At the DFT-r2SCAN level, Nb2Ga3Ge [C2/m] shows an E_hull of 90 meV/atom, a cohesive energy (E_coh) of 4.50 eV per atom, a N(EF) of 0.41 per eV per atom, a band value of the electronic specific heat coefficient of 5.76 mJ/(mol K²) and a D_calc of 7.60 g/cm3.
According to DFT-r2SCAN, Y3TiNi8 [R3m] has an E_hull of 81 meV/atom, a cohesive energy (E_coh) of 4.84 eV per atom, a N(EF) of 0.66 per eV per atom, a band value of the electronic specific heat coefficient of 18.5 mJ/(mol K²) and a D_calc of 7.55 g/cm3.